TaMoPd₁₀ (C2/m, no. 12) was studied in HSE06 hybrid DFT, where its conventional cell volume equals 359.1 Å³, its number of formula units Z equals 2 and its volume per atom equals 14.96 Å³.
lutetium orthoniobate (P2/c, no. 13) was studied in r2SCAN meta-GGA, where its cell volume (Z = 2) equals 141.3 Å³ and its volume per atom equals 11.78 Å³.
RuPd₅GeSi₂ (Amm2, no. 38) was studied in r2SCAN meta-GGA, where its volume of the conventional unit cell (Z = 2) equals 261.0 Å³ and its volume per atom equals 14.50 Å³.
ordered Cs₀.₅Rb₀.₅PbI₃ (Pmn2₁, no. 31) was studied in rMS-RPBEl, where its cell volume V (20 atoms) equals 1041 Å³.
Within PBE+D3(BJ), beta-CuBr (P63mc) is found to have a volume of the conventional unit cell (Z = 2) of 90.22 Å³.
Mg2CuAg3 (R-3m) was studied in PET-OMat-S (machine-learned potential), where its unit cell volume (hexagonal axes, Z = 3) equals 330.0 Å³.
Within PET-OMat-S (machine-learned potential), VNi2Al2Ga (I4/mmm) is found to have a unit-cell volume of 307.2 Å³, a number of formula units Z of 4 and a volume per atom of 12.80 Å³.
CdTiO3 (R3c) was studied in r2SCAN meta-GGA, where its conventional cell volume (hexagonal axes) equals 340.4 Å³ and its number of formula units Z equals 6.
zinc-blende ZnS (F-43m) was studied in SevenNet-l3i5 (machine-learned potential), where its volume of the unit cell equals 161.9 Å³ and its number of formula units Z equals 4.
InGa4PAs4 (Imm2) was studied in r2SCAN meta-GGA, where its unit-cell volume equals 465.8 Å³ and its number of formula units Z equals 2.
LiCuFeF₆ (Pc, no. 7) was studied in r2SCAN+U, where its volume of the conventional unit cell equals 197.1 Å³ and its number of atoms in the cell equals 18.
CsRbSnI6 (F-43m) was studied in DFT-LDA, where its unit cell volume (Z = 4) equals 1452 Å³.
Within optB88-vdW, NASICON-type RbTi₂(PO₄)₃ is found to have a volume of the unit cell (hexagonal axes, Z = 6) of 1441 Å³ and a volume per atom of 13.34 Å³.
Within N12-SX, HfSe (I4₁md, no. 109) is found to have a cell volume V (8 atoms) of 152.5 Å³.
Hf₂Pd₃PtAu₂ (C222, no. 21) was studied in DFT (PBEsol), where its unit cell volume (16 atoms) equals 259.3 Å³.
Mg₂PtSi₂ (C2/m, no. 12) was studied in r2SCAN meta-GGA, where its unit cell volume equals 342.0 Å³ and its number of atoms in the cell equals 20.